Calculated properties

- Mg3AuGa3Ge2 (space group P-62m, #189): r2SCAN λ_dip (reflectance) 520 nm, reflectance R(λ_dip) 60 %
- Ca3Zn8Al (space group R3m): r2SCAN λ_dip (reflectance) 720 nm, reflectance R(λ_dip) 74 %
- BaLaS2 (space group P6_3/mmc, #194): r2SCAN+rVV10 λ_dip (reflectance) 670 nm, reflectance R(λ_dip) 7 %
- Y6C2NSe3 (space group C2/m): r2SCAN λ_dip (reflectance) 410 nm, reflectance R(λ_dip) 23 %
- Sc4Ni2PtAu (space group R-3m, #166): r2SCAN λ_dip (reflectance) 440 nm, reflectance R(λ_dip) 31 %
- LaSe2 (space group I4/mmm, #139): r2SCAN+rVV10 λ_dip (reflectance) 500 nm, reflectance R(λ_dip) 18 %
- Ba2LuCmO6 (space group Fm-3m, #225): r2SCAN λ_dip (reflectance) 660 nm, reflectance R(λ_dip) 6 %
- YPd2Ga (space group R-3m, #166): r2SCAN λ_dip (reflectance) 400 nm, reflectance R(λ_dip) 33 %
- LaYTe6 (space group Amm2, #38): r2SCAN+rVV10 λ_dip (reflectance) 470 nm, reflectance R(λ_dip) 29 %
- YbPd2As2 (space group I4/mmm, #139): r2SCAN λ_dip (reflectance) 740 nm, reflectance R(λ_dip) 44 %
- Nb4GaSnC2 (space group P-6m2): r2SCAN λ_dip (reflectance) 490 nm, reflectance R(λ_dip) 46 %
- BaIr2GaGe (space group I4mm, #107): r2SCAN λ_dip (reflectance) 500 nm, reflectance R(λ_dip) 40 %
- Hf2Be17 (space group P63/mmc): r2SCAN λ_dip (reflectance) 550 nm, reflectance R(λ_dip) 49 %
- LaYAl (space group I4mm, #107): r2SCAN λ_dip (reflectance) 430 nm, reflectance R(λ_dip) 49 %
- Ca2Ga3Si (space group Cm): r2SCAN λ_dip (reflectance) 570 nm, reflectance R(λ_dip) 47 %
- Ca3Rh4Sb4 (space group Immm, #71): r2SCAN λ_dip (reflectance) 530 nm, reflectance R(λ_dip) 44 %
- NbNi2TeSe (space group Pnma, #62): r2SCAN+rVV10 λ_dip (reflectance) 520 nm, reflectance R(λ_dip) 43 %
- CaRuSn (space group P4/nmm, #129): r2SCAN λ_dip (reflectance) 540 nm, reflectance R(λ_dip) 39 %
- IrP4 (space group P2_1/c, #14): r2SCAN λ_dip (reflectance) 570 nm, reflectance R(λ_dip) 32 %
- Ca2ZnIn2 (space group C2/m, #12): r2SCAN λ_dip (reflectance) 420 nm, reflectance R(λ_dip) 49 %
- Ag2In (space group I4/mmm, #139): r2SCAN λ_dip (reflectance) 430 nm, reflectance R(λ_dip) 68 %
- ZrNbGe (space group P4/nmm): r2SCAN λ_dip (reflectance) 600 nm, reflectance R(λ_dip) 49 %
- ZrTa5Nb6 (space group Immm, #71): r2SCAN λ_dip (reflectance) 550 nm, reflectance R(λ_dip) 43 %
- Hf4MoZn3 (space group P4/mmm, #123): r2SCAN λ_dip (reflectance) 440 nm, reflectance R(λ_dip) 48 %